| Formula | Space group | System | Functional | Remark | Result | measured |
|---|---|---|---|---|---|---|
| YAlF6 | Fm-3m | fluorine self-interstitial | r2SCAN with HSE06 band edges | - | charge-state transition level (1+/0) referenced to the VBM 0.75 eV; charge-state transition level (1+/0) under the CBM 8.81 eV; charge-state transition level (0/1-) referenced to the VBM 2.98 eV; charge-state transition level (0/1-) under the CBM 6.58 eV | - |
| NaInF4 | P3_1 | - | r2SCAN meta-GGA | - | elastic stiffness C15 -1.7 GPa | - |
| IrAsP | P2_1/c | - | HSE06 hybrid DFT | - | calculated Eg 0.9 eV | - |
| KCaI2Br | Cmcm | - | mBEEF | - | formation energy -2.0 eV/atom | - |
| InPSeS3 | P1 | - | r2SCAN meta-GGA | - | powder d_eff 32.3 pm/V; max. d_SHG (all polarizations parallel) 54.6 pm/V; Miller coefficient 0.326 pm/V | - |
| Sr2YWO6 | C2/m | - | r2SCAN+U | - | electron effective mass at 5° from the normal to the bc plane 0.69 mₑ; electron mass transverse to that direction 1.3 mₑ | - |
| Pb3O4 | P4_2/mbc | - | MN12-SX | - | calculated largest spacing between adjacent energy levels near the Fermi level 2.290 eV; calculated energy of the lowest unoccupied state relative to the highest occupied state 2.290 eV | band gap = 2.25 eV (red lead) |
| fluorite CaF2 (111) covered by tetragonal CuAl2 (211) | - | - | r2SCAN+rVV10 | this method failed a lab check: work of separation | work per unit area to separate the interface into two free surfaces 0.49 J/m² | - |
| CuIn2PS2 | I-4m2 | - | r2SCAN shifted to the HSE06 gap | - | no(589 nm) 2.98; refractive index at 589 nm for light polarized along c 3.03 | - |
| ordered ZnI0.5Br1.5 | Pmm2 | - | r2SCAN+rVV10 shifted to the HSE06 gap | - | long-wavelength refractive index 1.96; high-frequency dielectric constant ε∞ 3.85; n(589 nm) 2.02; birefringence Δn at long wavelengths 0.046; Δn at 589 nm 0.056; Abbe no. 25 | - |
| Ir3Ge7 | Im-3m | - | r2SCAN meta-GGA | - | shear modulus 101 GPa; elastic modulus 251 GPa; Poisson's ratio ν 0.24; ρ 10.9 g/cc; B 163 GPa; universal anisotropic index 0.01 | - |
| Ca3VN3 | Cmcm | carbon substitutional on nitrogen, 8g site at (0.19, 0.62, 0.25), under growth conditions most favorable to the defect | r2SCAN with HSE06 band edges | - | formation energy at the VBM for charge state 0 1.34 eV; formation energy at the VBM for charge state -1 2.14 eV | - |
| Zr6NiSb2 | P-62m | - | r2SCAN meta-GGA | - | 4d-projected local density of states at the Fermi level per eV per zirconium atom 0.90; 3d-projected local density of states at the Fermi level per eV per nickel atom 0.42; 5s-projected local density of states at the Fermi level per eV per antimony atom 0.007; 5p-projected local density of states at the Fermi level per eV per antimony atom 0.071 | - |
| Ti2Si2AsSe | P4mm | - | r2SCAN meta-GGA | - | average interband ε₂ between 800 and 2500 nm 21 | - |
| L12 NbAl3 | - | - | DFT (PBEsol) | - | density of states within about 0.2 eV of the Fermi energy 0.548 states/eV per atom; mean Fermi velocity ⟨vF⟩ 5.319 10⁵ m/s; isotropic shear modulus μ (Hill approximation) 69.33 GPa; modulus of elasticity (Hill average) 176.6 GPa; elastic modulus C11 184.1 GPa; elastic modulus C12 103.1 GPa | - |
| GdNi3Al9 | R32 | - | r2SCAN meta-GGA | - | bulk modulus B 113 GPa | - |
| CaLaRu2Sn2 | P4mm | +4.5% (001) biaxial strain, out-of-plane dimension fixed | HSE12s | - | density of states within about 0.2 eV of the Fermi energy 0.441 states/eV per atom; energy relative to the unstrained structure 60.50 meV per atom; mean biaxial stress (tension positive) 8.098 GPa | - |
| HfTa3Fe8 | R3m | - | r2SCAN meta-GGA | - | main component Vzz of the EFG tensor at Hf 0.78 ×10²¹ V/m²; EFG asymmetry parameter η at the Hf site 0.00; magnitude of CQ(Hf) 63.2 MHz; max. NQR freq. (Hf) 13.6 MHz | - |
| tetragonal ZrO2 (101) covered by orthorhombic SrV2O6 (001), lattice match 2 | - | - | r2SCAN+rVV10 | - | work per unit area to separate the interface into two free surfaces 1.12 J/m²; minimum distance across the interface d_min 2.05 angstrom; dipole-induced potential shift at the interface -0.114 eV | - |
| PtIn6Ga2O8 | Fm-3m | 300 K | r2SCAN meta-GGA | - | third-order force as a percentage of the second-order force for classical thermal displacements 16; 100 × τ_4ph⁻¹/τ_total⁻¹ for heat-carrying modes 6; coherence contribution to lattice thermal conductivity in percent 4 | - |
| VCoRuIr | Pmmm | - | r2SCAN meta-GGA | - | volume per atom 13 Å³ per atom | - |
| ordered AlAs0.5Sb0.5 | Fdd2 | - | evGW@r2SCAN | - | calculated Eg 1.8 eV | - |
| BaMg3(CO3)4 | R32 | La on Ba's site | r2SCAN with HSE06 band edges | further charges may be stable | ZPL energy for hole capture by the -1 charge state 4.98 eV; lattice reorganization energy λ (h⁺ capture, initial q = -1) 1.73 eV; average phonon energy ⟨ħω⟩ for hole trapping at a defect of charge -1 103 meV; lower limit of the Huang-Rhys parameter for hole capture at q = -1 16.8; luminescence peak if a centre of charge -1 captures a hole radiatively 3.25 eV | - |
| Ca8MgRh2 | C2/m | - | r2SCAN meta-GGA | - | formation energy -0.2 eV/atom | - |